Simulation summary

compound, symmetry, case, theory, remark, result
tetragonal CsSc4Ir2Sn2 intermetallic, "P4/mmm, No. 123", -, DFT (r2SCAN), -, net spin moment 0.00 Bohr magnetons per atom
orthorhombic rubidium europium iodide RbEuI3, "Cmcm, No. 63", -, r2SCAN+rVV10, -, effective hole mass parallel to a 25 m_0; mh* along c 26 m_0
Ca2SiSe4, Pnma, "Ca vacancy, site 4c at 0.23 0.25 0.48", r2SCAN+rVV10 with HSE06 band edges, -, unpaired-electron count n_unp at a net charge of +2 0.00; unpaired-electron count n_unp at a net charge of -1 1; unpaired-electron count n_unp at a net charge of -2 0.00
orthorhombic TiZn intermetallic, "Pmma, No. 51", -, DFT (r2SCAN), -, "relative change in magnetic moment per unit volumetric strain, (dM/M)/(dV/V) 0.71; modulus of hydrostatic compression 113 GPa"
hexagonal yttrium hafnium boride YHfB4, "P6/mmm, No. 191", -, DFT (r2SCAN), -, main component Vzz of the EFG tensor at B 0.21 ×10²¹ V/m²; EFG asymmetry (B) 0.00; absolute value of eQV_zz/h at the boron nucleus 0.210 MHz; highest B NQR frequency 0.105 MHz
orthorhombic magnesium palladium platinum oxide MgPd2PtO6, "Cmmm, No. 65", "(110)-oriented surface, a half-occupied layer of O termination above O and PdPt", DFT (r2SCAN), -, workfunction 6.40 eV
orthorhombic barium lanthanum indium sulfide BaLa2In2S7, "Pbam, No. 55", p-type transport, HSE06+SOC, -, Seebeck coefficient α for a doping density of 1e+18/cm³ at 900 K 725 μV/K; Seebeck coefficient α for a doping density of 1e+19/cm³ at 900 K 527 μV/K; Seebeck coefficient α for a doping density of 1e+20/cm³ at 900 K 333 μV/K; Seebeck coefficient α for a doping density of 1e+21/cm³ at 900 K 159 μV/K
LaIrPdSn2, P21/m, -, DFT (r2SCAN), -, formation enthalpy -0.79 eV atom⁻¹
tetragonal Mg6AgSn intermetallic, "P4/mmm, No. 123", -, DFT (r2SCAN), -, real part of the dielectric constant at a wavelength of 633 nm -22; imaginary part of the dielectric function at 633 nm 19
monoclinic lithium osmium oxide Li3OsO4, "P2/c, No. 13", -, DFT (r2SCAN), -, absolute value of the spin moment μS at the Os site (SOC included) 1.20 μ_B
beta-ZnP2, P21/c, "P vacancy, site 4e at 0.38 0.57 0.72", DD-RSH-CAM, further charges may be stable, (0/+1) charge transition level above the VBM 0.57 eV; donor ionization energy (0/+1) 0.89 eV; acceptor ionization energy (−1/0) 1.00 eV; (−1/0) charge transition level below the CBM 0.46 eV
chalcopyrite As2MgSi, -, -, DFT (r2SCAN), signs depend on the cell's orientation, piezo constant e14 0.10 C m⁻²; piezo constant e36 0.18 C m⁻²
CdAl2SnN4, Pc, N vacancy, the study of a defect in DD-RSH-CAM (with r2SCAN+rVV10's lattice and size correction), -, energy distance from the anion vacancy's deepest charge transition level to the closer band edge with the DD-RSH-CAM hybrid functional 0.77 eV
Au5Ag4Sb, P3m1, -, DFT (PBEsol), -, "near-Fermi-level density of states (DOS, window half-width ≈ 0.2 eV) 0.271 states/eV per atom"
beta′-MoO3, -, "vacant oxygen site, Wyckoff 4e, x = 0.21, y = 0.05, z = 0.5", hybrid DFT (HSE06), further charges may be stable, (+1/+2) charge transition level above the VBM 2.68 eV; (+1/+2) charge transition level below the CBM 0.15 eV
Be0.933V0.067Se, F-43m, random alloy, DFT (r2SCAN), -, average sphere-integrated spin moment magnitude per V atom 2.32 μ_B
orthorhombic ordered Mg0.5Zn0.5S, "Pnma, No. 62", "(001)-oriented surface, d_slab = 6.9 Å", PBEsol+D3(BJ), -, surface electron affinity (EA) 3.62 eV
BaHfSe3, P-1, -, r2SCAN+rVV10, -, computed E_gap 0.28 eV
zircon-type O4PSc, -, "lithium in an interstitial position, growth conditions most conducive to defect formation", r2SCAN with HSE06 band edges, further charges may be stable, formation energy with the Fermi level at midgap 0.64 eV
tetragonal sodium strontium nickel chloride NaSr2NiCl3, "P4/mmm, No. 123", -, hybrid DFT (HSE06), -, computed E_gap 1.80 eV
Ta4VRu3, P4/mmm, -, DFT (r2SCAN), -, absolute value of eQV_zz/h at the vanadium nucleus 0.402 MHz; highest V NQR frequency 0.086 MHz
tetragonal Ba2RhPd3Bi4 intermetallic, "P-4m2, No. 115", -, r2SCAN+rVV10, -, ε2 at 0.5 eV excluding the intraband (Drude) term 55; ε2 at 0.75 eV excluding the intraband (Drude) term 35; ε2 at 1 eV excluding the intraband (Drude) term 31; ε2 at 1.25 eV excluding the intraband (Drude) term 19; ε2 at 1.5 eV excluding the intraband (Drude) term 11; ε2 at 2 eV excluding the intraband (Drude) term 8.1
Ba2LaAuO6, Fm-3m, -, r2SCAN shifted to the HSE06 gap, -, energy at which direct absorption first reaches 10 per micrometre 4.02 eV; direct optical absorption coefficient α at λ = 589 nm 0.00 per μm; maximum theoretical PV efficiency for a 0.5-micrometer-thick absorber (direct absorption only) 0.4 %
trigonal Cu4IS3, "P3m1, No. 156", -, r2SCAN+rVV10, -, net spin moment 0.00 Bohr magnetons per atom